DFT results

Compound; Space group; Case; Method; Result
Nd(IO3)3; P21/c; Ca on Nd's site, in equilibrium with the phases into which the crystal would decompose; r²SCAN with HSE06 band edges; E_form at the VBM (q = -1) 2.73 eV
C9H14AgN3O5; P-1; -; r²SCAN+rVV10; "hydrostatic pressure coefficient of the energy gap -188 meV/GPa; computed band-gap deformation potential dE_g/d ln V 3.06 eV; computed volume deformation potential of the minimum direct band gap 3.19 eV; bulk modulus of elasticity 16.3 GPa"